{"formula": "Ag3PdSc3O8", "sg": "C2/m", "xc": "DFT (r2SCAN)", "n-type DOS effective mass [mₑ]": 2.6, "Nc at room temperature [cm⁻³]": 1.1e+20, "gap to the next-higher conduction band [eV]": 0.82, "hole effective mass mh* [mₑ]": 2.8, "hole density-of-states effective mass [mₑ]": 4.6, "valence-band effective DOS at room temperature [cm⁻³]": 2.5e+20}
{"formula": "ordered TlBr0.8Cl0.2", "sg": "Immm", "xc": "r²SCAN+rVV10", "n-type DOS effective mass [mₑ]": 0.76, "Nc at room temperature [cm⁻³]": 1.7e+19, "gap to the next-higher conduction band [eV]": 0.33, "hole effective mass mh* [mₑ]": 0.44, "hole density-of-states effective mass [mₑ]": 1.1, "valence-band effective DOS at room temperature [cm⁻³]": 2.7e+19}
{"formula": "copper indium diselenide", "sg": "I-42m", "xc": "r²SCAN+rVV10", "n-type DOS effective mass [mₑ]": 0.26, "Nc at room temperature [cm⁻³]": 3.3e+18, "gap to the next-higher conduction band [eV]": 1.39, "hole effective mass mh* [mₑ]": 2.7, "hole density-of-states effective mass [mₑ]": 6.5, "valence-band effective DOS at room temperature [cm⁻³]": 4.2e+20, "experiment": "CuInSe2 (chalcopyrite, I-42d): hole mass = 0.71 m_e (300 K)"}
{"formula": "C9H14Br5Cu2N", "sg": "P-1", "xc": "r²SCAN+rVV10", "n-type DOS effective mass [mₑ]": 8.4, "Nc at room temperature [cm⁻³]": 6.2e+20, "energy offset of the next same-spin conduction band [eV]": 0.25, "hole effective mass mh* [mₑ]": 6.7, "hole density-of-states effective mass [mₑ]": 12, "valence-band effective DOS at room temperature [cm⁻³]": 1e+21}
{"formula": "Sc2Br3", "sg": "C2/m", "xc": "r²SCAN+rVV10", "n-type DOS effective mass [mₑ]": 3.0, "Nc at room temperature [cm⁻³]": 1.3e+20, "gap to the next-higher conduction band [eV]": 0.18, "hole effective mass mh* [mₑ]": 4.4, "hole density-of-states effective mass [mₑ]": 4.5, "valence-band effective DOS at room temperature [cm⁻³]": 2.4e+20}
{"formula": "Tl2NiPd3Se6", "sg": "P-3m1", "xc": "DFT (r2SCAN)", "n-type DOS effective mass [mₑ]": 1.1, "Nc at room temperature [cm⁻³]": 3e+19, "gap to the next-higher conduction band [eV]": 0.28, "hole effective mass mh* [mₑ]": 0.29, "hole density-of-states effective mass [mₑ]": 1.5, "valence-band effective DOS at room temperature [cm⁻³]": 4.5e+19}
{"formula": "Mn2Fe5Si8O24", "sg": "Pnnm", "xc": "r²SCAN+U", "n-type DOS effective mass [mₑ]": 16, "Nc at room temperature [cm⁻³]": 1.6e+21, "energy offset of the next same-spin conduction band [eV]": 0.00, "opposite-spin CB edge relative to the overall CB minimum [eV]": 1.94, "hole density-of-states effective mass [mₑ]": 17, "valence-band effective DOS at room temperature [cm⁻³]": 1.8e+21}
{"formula": "Rb2Co3S4", "sg": "Ibam", "xc": "DFT (r2SCAN)", "n-type DOS effective mass [mₑ]": 5.7, "Nc at room temperature [cm⁻³]": 3.4e+20, "energy offset of the next same-spin conduction band [eV]": 0.00, "hole effective mass mh* [mₑ]": 12, "hole density-of-states effective mass [mₑ]": 17, "valence-band effective DOS at room temperature [cm⁻³]": 1.8e+21}
{"formula": "GaSbS3", "sg": "P21/c", "xc": "r²SCAN+rVV10", "n-type DOS effective mass [mₑ]": 2.3, "Nc at room temperature [cm⁻³]": 8.9e+19, "gap to the next-higher conduction band [eV]": 0.00, "hole effective mass mh* [mₑ]": 1.2, "hole density-of-states effective mass [mₑ]": 1.8, "valence-band effective DOS at room temperature [cm⁻³]": 5.9e+19}
{"formula": "RbHoMgCl6", "sg": "P-31c", "xc": "r²SCAN+rVV10", "n-type DOS effective mass [mₑ]": 5.9, "Nc at room temperature [cm⁻³]": 3.6e+20, "gap to the next-higher conduction band [eV]": 0.00, "hole effective mass mh* [mₑ]": 7.0, "hole density-of-states effective mass [mₑ]": 14, "valence-band effective DOS at room temperature [cm⁻³]": 1.3e+21}
{"formula": "C10H12O2", "sg": "P-1", "xc": "r²SCAN+rVV10", "n-type DOS effective mass [mₑ]": 2.4, "Nc at room temperature [cm⁻³]": 9.2e+19, "gap to the next-higher conduction band [eV]": 0.03, "hole effective mass mh* [mₑ]": 4.1, "hole density-of-states effective mass [mₑ]": 3.6, "valence-band effective DOS at room temperature [cm⁻³]": 1.7e+20}
{"formula": "RbK2GeSe3", "sg": "C2/m", "xc": "r²SCAN+rVV10", "n-type DOS effective mass [mₑ]": 1.1, "Nc at room temperature [cm⁻³]": 2.9e+19, "gap to the next-higher conduction band [eV]": 0.96, "hole effective mass mh* [mₑ]": 1.5, "hole density-of-states effective mass [mₑ]": 2.6, "valence-band effective DOS at room temperature [cm⁻³]": 1.1e+20}
{"formula": "C7H6HgI2N2", "sg": "P21/c", "xc": "r²SCAN+rVV10", "n-type DOS effective mass [mₑ]": 1.3, "Nc at room temperature [cm⁻³]": 3.6e+19, "gap to the next-higher conduction band [eV]": 0.00, "hole effective mass mh* [mₑ]": 2.7, "hole density-of-states effective mass [mₑ]": 4.1, "valence-band effective DOS at room temperature [cm⁻³]": 2.1e+20}
{"formula": "RaOs2F12", "sg": "P-1", "xc": "r²SCAN+rVV10", "n-type DOS effective mass [mₑ]": 26, "Nc at room temperature [cm⁻³]": 3.4e+21, "energy offset of the next same-spin conduction band [eV]": 0.03, "hole density-of-states effective mass [mₑ]": 24, "valence-band effective DOS at room temperature [cm⁻³]": 2.9e+21, "E(VB) − E(VB−1) in the spin channel of the valence-band maximum [eV]": 0.00}
{"formula": "RbKGa3", "sg": "I4/mmm", "xc": "DFT (r2SCAN)", "n-type DOS effective mass [mₑ]": 0.66, "Nc at room temperature [cm⁻³]": 1.3e+19, "gap to the next-higher conduction band [eV]": 0.22, "hole effective mass mh* [mₑ]": 0.86, "hole density-of-states effective mass [mₑ]": 2.0, "valence-band effective DOS at room temperature [cm⁻³]": 7e+19}
{"formula": "C2H8ONI", "sg": "P-1", "xc": "r²SCAN+rVV10", "n-type DOS effective mass [mₑ]": 0.68, "Nc at room temperature [cm⁻³]": 1.4e+19, "gap to the next-higher conduction band [eV]": 0.99, "hole effective mass mh* [mₑ]": 2.0, "hole density-of-states effective mass [mₑ]": 6.5, "valence-band effective DOS at room temperature [cm⁻³]": 4.1e+20}
{"formula": "Tl3FeF6", "sg": "P21/c", "xc": "r²SCAN+U", "n-type DOS effective mass [mₑ]": 29, "Nc at room temperature [cm⁻³]": 4e+21, "energy offset of the next same-spin conduction band [eV]": 0.00, "hole effective mass mh* [mₑ]": 2.5, "hole density-of-states effective mass [mₑ]": 3.3, "valence-band effective DOS at room temperature [cm⁻³]": 1.5e+20}
{"formula": "CsAtF", "sg": "I4/mmm", "xc": "r²SCAN+rVV10", "n-type DOS effective mass [mₑ]": 0.87, "Nc at room temperature [cm⁻³]": 2e+19, "gap to the next-higher conduction band [eV]": 2.22, "hole effective mass mh* [mₑ]": 1.1, "hole density-of-states effective mass [mₑ]": 4.6, "valence-band effective DOS at room temperature [cm⁻³]": 2.5e+20}
{"formula": "PbU3O8", "sg": "P-1", "xc": "r²SCAN+U", "n-type DOS effective mass [mₑ]": 9.5, "Nc at room temperature [cm⁻³]": 7.4e+20, "energy offset of the next same-spin conduction band [eV]": 0.00, "opposite-spin CB edge relative to the overall CB minimum [eV]": 0.41, "hole effective mass mh* [mₑ]": 5.7, "hole density-of-states effective mass [mₑ]": 4.0}
{"formula": "Li2CuAsO4", "sg": "Pmn21", "xc": "DFT (r2SCAN)", "n-type DOS effective mass [mₑ]": 0.54, "Nc at room temperature [cm⁻³]": 9.9e+18, "gap to the next-higher conduction band [eV]": 2.29, "hole effective mass mh* [mₑ]": 8.0, "hole density-of-states effective mass [mₑ]": 21, "valence-band effective DOS at room temperature [cm⁻³]": 2.4e+21}
{"formula": "K3Be2PaO6", "sg": "P-3m1", "xc": "DFT (r2SCAN)", "n-type DOS effective mass [mₑ]": 4.4, "Nc at room temperature [cm⁻³]": 2.3e+20, "gap to the next-higher conduction band [eV]": 0.03, "hole effective mass mh* [mₑ]": 3.2, "hole density-of-states effective mass [mₑ]": 4.9, "valence-band effective DOS at room temperature [cm⁻³]": 2.7e+20}
{"formula": "AlSiCN", "sg": "P3m1", "xc": "DFT (r2SCAN)", "n-type DOS effective mass [mₑ]": 1.3, "Nc at room temperature [cm⁻³]": 3.7e+19, "gap to the next-higher conduction band [eV]": 0.80, "hole effective mass mh* [mₑ]": 1.1, "hole density-of-states effective mass [mₑ]": 2.2, "valence-band effective DOS at room temperature [cm⁻³]": 8.3e+19}
{"formula": "TlSbCl6", "sg": "C2/c", "xc": "r²SCAN+rVV10", "n-type DOS effective mass [mₑ]": 9.3, "Nc at room temperature [cm⁻³]": 7.1e+20, "gap to the next-higher conduction band [eV]": 0.00, "hole effective mass mh* [mₑ]": 6.8, "hole density-of-states effective mass [mₑ]": 12, "valence-band effective DOS at room temperature [cm⁻³]": 1e+21}
{"formula": "AgScPuS4", "sg": "Imma", "xc": "DFT (r2SCAN)", "n-type DOS effective mass [mₑ]": 17, "Nc at room temperature [cm⁻³]": 1.8e+21, "energy offset of the next same-spin conduction band [eV]": 0.00, "hole effective mass mh* [mₑ]": 1.5, "hole density-of-states effective mass [mₑ]": 1.8, "valence-band effective DOS at room temperature [cm⁻³]": 6.2e+19}
{"formula": "AuGaO2", "sg": "P63/mmc", "xc": "DFT (r2SCAN)", "n-type DOS effective mass [mₑ]": 0.42, "Nc at room temperature [cm⁻³]": 6.7e+18, "gap to the next-higher conduction band [eV]": 1.45, "hole effective mass mh* [mₑ]": 0.67, "hole density-of-states effective mass [mₑ]": 3.0, "valence-band effective DOS at room temperature [cm⁻³]": 1.3e+20}
{"formula": "silver lanthanum tungstate", "sg": "P-1", "xc": "DFT (r2SCAN)", "n-type DOS effective mass [mₑ]": 2.9, "Nc at room temperature [cm⁻³]": 1.2e+20, "gap to the next-higher conduction band [eV]": 0.61, "hole effective mass mh* [mₑ]": 1.7, "hole density-of-states effective mass [mₑ]": 2.1, "valence-band effective DOS at room temperature [cm⁻³]": 7.5e+19}
{"formula": "Tl3Pm2AcTe6", "sg": "C2/m", "xc": "r²SCAN+rVV10", "n-type DOS effective mass [mₑ]": 1.6, "Nc at room temperature [cm⁻³]": 4.9e+19, "gap to the next-higher conduction band [eV]": 0.14, "hole effective mass mh* [mₑ]": 0.25, "hole density-of-states effective mass [mₑ]": 0.24, "valence-band effective DOS at room temperature [cm⁻³]": 2.9e+18}
{"formula": "Bi2NiTiO6", "sg": "P21/c", "xc": "r²SCAN+U", "n-type DOS effective mass [mₑ]": 1.0, "Nc at room temperature [cm⁻³]": 2.6e+19, "energy offset of the next same-spin conduction band [eV]": 0.06, "hole effective mass mh* [mₑ]": 2.0, "hole density-of-states effective mass [mₑ]": 3.3, "valence-band effective DOS at room temperature [cm⁻³]": 1.5e+20}
{"formula": "TlPb2NpCl8", "sg": "Pmmm", "xc": "r²SCAN+rVV10", "n-type DOS effective mass [mₑ]": 11, "Nc at room temperature [cm⁻³]": 9.8e+20, "energy offset of the next same-spin conduction band [eV]": 0.02, "opposite-spin CB edge relative to the overall CB minimum [eV]": 0.06, "hole effective mass mh* [mₑ]": 17, "hole density-of-states effective mass [mₑ]": 11}
{"formula": "Cs2KMn2Br7", "sg": "I4/mmm", "xc": "r²SCAN+U+rVV10", "n-type DOS effective mass [mₑ]": 0.45, "Nc at room temperature [cm⁻³]": 7.6e+18, "energy offset of the next same-spin conduction band [eV]": 0.12, "hole effective mass mh* [mₑ]": 4.8, "hole density-of-states effective mass [mₑ]": 6.9, "valence-band effective DOS at room temperature [cm⁻³]": 4.5e+20}
{"formula": "C10H18N8S2", "sg": "C2/c", "xc": "r²SCAN+rVV10", "n-type DOS effective mass [mₑ]": 2.5, "Nc at room temperature [cm⁻³]": 1e+20, "gap to the next-higher conduction band [eV]": 0.13, "hole effective mass mh* [mₑ]": 10, "hole density-of-states effective mass [mₑ]": 10, "valence-band effective DOS at room temperature [cm⁻³]": 7.9e+20}
{"formula": "YScO2(O2)", "sg": "Cm", "xc": "DFT (r2SCAN)", "n-type DOS effective mass [mₑ]": 6.4, "Nc at room temperature [cm⁻³]": 4e+20, "gap to the next-higher conduction band [eV]": 0.15, "hole effective mass mh* [mₑ]": 2.1, "hole density-of-states effective mass [mₑ]": 3.9, "valence-band effective DOS at room temperature [cm⁻³]": 1.9e+20}